Simulation summary

At the r2SCAN meta-GGA level, Sc$_2$MoSi$_2$ (P4/mbm, no. 127) shows a unit cell volume of 171.7 Å³ and a number of atoms in the cell of 10. At the DFT (PBEsol) level, Ca$_8$Zn$_3$Ag (P422, no. 89) shows a unit-cell volume (Z = 1) of 356.6 Å³.